First-principles data

Formula, Symmetry, Case, Method, Remark, Result
Ag2CdSiS4, Pmn21, "+2.4% biaxial strain in the (010) plane, other dimensions held", r2SCAN+D3(BJ)+SOC, -, strain energy per atom 10.35 meV/atom; mean in-plane normal stress in the tension-positive convention 3.039 GPa
ordered Hg0.75Cd0.25Te, Pmn2_1, -, r2SCAN+SOC, "The undoped crystal's own electrons and holes change the coefficient by 10 μV/K or more up to 10¹⁹ per cm³ at 300 K, up to 10¹⁹ at 600 K and up to 10²⁰ at 900 K, and the second set's often at heavier doping and lower temperature too. Those values, of which some even have their sign reversed, hang on the gap, and on giving electrons and holes the same relaxation time. r2SCAN can close a real gap", undoped thermopower at 300 K with ∇T along c -98 uV/K; undoped thermopower at 600 K with ∇T along c -87 uV/K; undoped thermopower at 900 K with ∇T along c -81 uV/K
MnFe2PdCo2, P4mm, -, r2SCAN+rVV10, doubtful: it relaxed to a cell whose proportions differ from the given one's by over 8%, net magnetization 2.3 μB/atom
Hf2CrSi2, P4/mbm, -, r²SCAN, -, mass density 9.39 g cm⁻³
BaBiAsO6, P312, -, GGA-PBEsol, doubtful, orientationally averaged effective hole mass (harmonic average) 4.929 m_0
ScAl3N4(010) [wurtzite (11-20)] covered by pentamolybdenum trisilicide (101), -, -, r2SCAN+rVV10, this method failed a lab check: work of separation, work of separation per unit area 2.47 J/m^2
zirconium monoarsenide on top of gallium nitride (0001), -, -, r2SCAN with HSE06 band edges, this method failed its lab check, n-SBH 1.51 eV; p-SBH 1.64 eV
SrGaTaO5, C2/c, -, r²SCAN, -, C46 27.8 GPa
LaBiO2Te, I4mm, -, r2SCAN shifted to the HSE06 gap, -, calculated onset energy in excess of the band gap E_g 0.40 eV; direct optical absorption onset E_onset at 10 μm⁻¹ 2.17 eV; direct absorption coefficient at 589 nm 7.8 per μm; photovoltaic efficiency limit of a 0.5 μm film from direct optical transitions 19.5 %
Rh2MnGa, P4/mmm, -, r²SCAN, -, electric field gradient (EFG) V_zz at rhodium nuclei -1.69 ×10²¹ V/m²; rhodium electric field gradient (EFG) asymmetry parameter 0.87; electric field gradient (EFG) V_zz at manganese nuclei 1.02 ×10²¹ V/m²; manganese electric field gradient (EFG) asymmetry parameter 0.95; magnitude of the Mn quadrupole coupling constant 8.12 MHz; max. NQR freq. (Mn) 2.16 MHz
LiMnUSe4, Imma, -, r2SCAN+rVV10, -, average QTAIM atomic volume of Li 4.0 Å3; average QTAIM atomic volume of Mn 12.0 Å3; average QTAIM atomic volume of U 20.0 Å3; average QTAIM atomic volume of Se 33.7 Å3
"melt-quenched amorphous O-Hf-Si-N (18.2 at.% Hf, 18.2 at.% Si and 18.2 at.% N, balance O)", -, "substitutional platinum on the silicon site, average over sites", HSE06, this method failed its lab check in oxides; a learned potential made the glass, ε(1+/0) − E_v 1.28 eV; E_c − ε(1+/0) 3.11 eV; ε(0/1-) − E_v 1.81 eV; E_c − ε(0/1-) 2.57 eV; ε(1-/2-) − E_v 2.13 eV; E_c − ε(1-/2-) 2.25 eV
"copper(111) covered by TaIr3(111), lattice match 3", -, -, r2SCAN+rVV10, -, work of separation per unit area 3.86 J/m^2; d_min (film–substrate) 2.47 Å; work function of TaIr3 minus that of Cu 0.592 eV
YNi4Pd, F-43m, -, r²SCAN, -, volume 14 Å³/atom
TlFe2Br6Cl2, P-3, -, r2SCAN+U+rVV10, -, distance to the convex hull 107 meV/atom; mass density 3.83 g cm⁻³; formation energy per atom including spin-orbit coupling -0.662 eV atom⁻¹
LaBi2Cu3O3S3, Pmmn, -, r²SCAN, -, volume 16 Å³/atom
NbPt3Ni8, P3m1, "neutral boron interstitial defect, 36-atom host supercell", GGA-PBEsol, -, density of states N(E) averaged over approximately E_F ± 0.4 eV 1.278 states/eV per atom; spin polarization near the Fermi level -21.58 %; M_tot per cell 7.394 Bohr magnetons; largest local spin magnetic moment μ_spin 0.463 Bohr magnetons
CaIr2GeSi, I4mm, -, r²SCAN, -, formation enthalpy -0.9 eV atom⁻¹
KBa4Sb3O, I4/mcm, electrons, r2SCAN+SOC, "The undoped crystal's own electrons and holes change the coefficient by 10 μV/K or more up to 10¹⁸ per cm³ at 900 K, and the second set's often at heavier doping and lower temperature too. Those values hang on the gap, and on giving electrons and holes the same relaxation time. r2SCAN usually makes a gap too narrow. HSE06 gives these bands a gap of 1.59 eV", thermopower S with 1e+18 carriers/cm³ at 300 K -705 uV/K; thermopower S with 1e+19 carriers/cm³ at 300 K -506 uV/K; thermopower S with 1e+20 carriers/cm³ at 300 K -307 uV/K; thermopower S with 1e+21 carriers/cm³ at 300 K -102 uV/K
Zr4ZnSn, I422, -, rev-vdW-DF2, doubtful: it includes the strain energy of another functional's geometry, formation enthalpy -0.3 eV atom⁻¹
HfSnO4, I-4m2, "neutral hafnium monovacancy, 30-atom simulation cell, with respect to the elemental phases", LDA, doubtful: it includes the strain energy of another functional's geometry, E_form 19.1 eV
cobalt chromate, I4_1md, -, r2SCAN+U, -, net magnetization 0.2 μB/atom
Ba2BiRhO6, Fm-3m, -, r²SCAN, -, lightness (L*) 68; CIELAB red-green coordinate a* -2; yellowness (b*) 0.00; CIELAB chroma 2
AuSnBi2, P4/nmm, -, r2SCAN+rVV10, -, "absorption cross section per particle volume (C_abs/V) for a small sphere immersed in water, 400 to 700 nm 11 μm²/μm³; absorption cross section per particle volume (C_abs/V) for a small sphere immersed in water, 700 to 1350 nm 3.1 μm²/μm³"
LaAu3Al7, R-3c, -, r²SCAN, -, "ω_p 3.44 eV; v_F,rms 6.66 ×10⁵ m/s; product of resistivity and mean free path 28.9 ×10⁻¹⁶ Ω m²; minimum plasma frequency 2.07 eV; maximum plasma frequency 3.95 eV; best-axis ρλ 22.5 ×10⁻¹⁶ Ω m²"
BaCa2Ag2In2, R-3m, -, r²SCAN, -, "absorption cross section per particle volume (C_abs/V) for a small sphere immersed in water, 400 to 700 nm 32 μm²/μm³; absorption cross section per particle volume (C_abs/V) for a small sphere immersed in water, 700 to 1350 nm 5.0 μm²/μm³"
MnGa, P2_1, -, r²SCAN, -, compression modulus 77 GPa
Cs2Pt3NpS6, Fmmm, -, r2SCAN+rVV10, -, electron effective mass 14.00 m_0
MnPt6Cu, Fm-3m, -, r²SCAN, -, C11 313 GPa; C12 193 GPa; C44 102 GPa
La2AsTe, P4/mmm, -, GGA-PBEsol, -, wavenumber of the lowest-lying optical phonon at the Brillouin zone centre (negative if imaginary) 62.67 1/cm
NdCu2Si2, I4/mmm, -, r²SCAN, "metallic, and in good metals electrons carry most of the heat", "B/G 1.50; v_l 5.84 km/s; transverse elastic wave velocity v_t 3.47 km/s; average elastic wave velocity v_m 3.84 km/s; θ_D 450 K; κ_L,min 1.1 W/m·K"
Cu5O4(AsO4)2, P-1, -, HSE06, -, calculated band gap 1.8 eV